First-principles data

Pd2AuSn in Fm-3m was studied in r²SCAN, where its elastic constant (C11) equals 157 GPa, its elastic constant (C12) equals 156 GPa and its elastic constant (C44) equals 55.8 GPa.

Within r2SCAN+rVV10, Ta2WS6 in C2/m is found to have an elastic constant (C44) of 33.7 GPa, an elastic constant (C55) of 47.8 GPa, an elastic constant (C66) of 19.6 GPa, an elastic constant (C15) of 23.6 GPa, an elastic constant (C25) of 5.4 GPa and an elastic constant (C35) of 41.0 GPa.

Within r²SCAN, cubic Laves phase ThMg2 is found to have an elastic constant (C11) of 86.4 GPa, an elastic constant (C12) of 33.6 GPa and an elastic constant (C44) of 17.5 GPa.

rhombohedral Pd6PtGe2 in R-3m was studied in r²SCAN (remark: elastically unstable), where its elastic constant (C11) equals 183 GPa, its elastic constant (C12) equals 215 GPa, its elastic constant (C13) equals 131 GPa, its elastic constant (C33) equals 269 GPa, its elastic constant (C44) equals 12.6 GPa and its elastic constant (C14) equals 31.9 GPa.

Within r²SCAN, hexagonal Sr2Rh12Ge7 in P-6 is found to have an elastic constant (C11) of 244 GPa, an elastic constant (C12) of 134 GPa, an elastic constant (C13) of 133 GPa, an elastic constant (C33) of 229 GPa and an elastic constant (C44) of 88.3 GPa.

monoclinic Sr2Cu2S3 in C2/m was studied in r²SCAN, where its elastic constant (C44) equals 12.3 GPa, its elastic constant (C55) equals 18.6 GPa, its elastic constant (C66) equals 41.5 GPa, its elastic constant (C15) equals -15.9 GPa, its elastic constant (C25) equals -6.5 GPa and its elastic constant (C35) equals -20.3 GPa.

Within r²SCAN, Ga3Al2P3S3 in Pmm2 is found to have an elastic constant (C11) of 145 GPa, an elastic constant (C12) of 13.4 GPa, an elastic constant (C13) of 39.8 GPa, an elastic constant (C22) of 123 GPa, an elastic constant (C23) of 36.1 GPa and an elastic constant (C33) of 91.5 GPa.

Within r²SCAN, orthorhombic KIO2F2 in Pca21 is found to have an elastic constant (C44) of 13.2 GPa, an elastic constant (C55) of 6.2 GPa and an elastic constant (C66) of 8.1 GPa.

beta-BBO (BaB2O4) was studied in r²SCAN, where its elastic constant (C11) equals 132 GPa, its elastic constant (C12) equals 68.9 GPa, its elastic constant (C13) equals 27.7 GPa, its elastic constant (C33) equals 55.7 GPa, its elastic constant (C44) equals 2.0 GPa and its elastic constant (C14) equals -4.1 GPa. In experiments on it, the C11 is 123.8 GPa (β, single crystal, 298 K), the C12 is 60.3 GPa (β, single crystal, 298 K), the C13 is 49.4 GPa (β, single crystal, 298 K), the C33 is 53.3 GPa (β, single crystal, 298 K) and the C44 is 7.8 GPa (β, single crystal, 298 K).

triclinic C15H12N4 in P-1 was studied in r2SCAN+rVV10, where its elastic constant (C44) equals 6.6 GPa, its elastic constant (C55) equals 4.0 GPa, its elastic constant (C66) equals 2.1 GPa, its elastic constant (C14) equals 1.5 GPa, its elastic constant (C15) equals 1.2 GPa and its elastic constant (C16) equals 2.0 GPa.

monoclinic Ba3PtAl10O20 in C2/m was studied in r²SCAN, where its elastic constant (C44) equals 83.3 GPa, its elastic constant (C55) equals 78.6 GPa, its elastic constant (C66) equals 58.9 GPa, its elastic constant (C15) equals 5.4 GPa, its elastic constant (C25) equals 10.1 GPa and its elastic constant (C35) equals -9.4 GPa.

Within r²SCAN, monoclinic Ca6AgIn5 in P2/m is found to have an elastic constant (C46) of 0.1 GPa.

Within r2SCAN+rVV10, monoclinic C12H24N2O2 in P21/c is found to have an elastic constant (C46) of 1.0 GPa.

monoclinic RhGeS3 in P21/m was studied in r2SCAN+rVV10, where its elastic constant (C44) equals 9.6 GPa, its elastic constant (C55) equals 11.1 GPa, its elastic constant (C66) equals 58.4 GPa, its elastic constant (C15) equals -1.8 GPa, its elastic constant (C25) equals 4.6 GPa and its elastic constant (C35) equals 0.1 GPa.

rhombohedral Y4P3 in R-3m was studied in r2SCAN+rVV10, where its elastic constant (C11) equals 137 GPa, its elastic constant (C12) equals 44.5 GPa, its elastic constant (C13) equals 40.4 GPa, its elastic constant (C33) equals 108 GPa, its elastic constant (C44) equals 41.7 GPa and its elastic constant (C14) equals -2.6 GPa.

monoclinic AgBi5Nb4O18 in Cm was studied in r²SCAN, where its elastic constant (C44) equals 47.3 GPa, its elastic constant (C55) equals 39.7 GPa, its elastic constant (C66) equals 61.4 GPa, its elastic constant (C15) equals 14.6 GPa, its elastic constant (C25) equals 7.3 GPa and its elastic constant (C35) equals 5.8 GPa.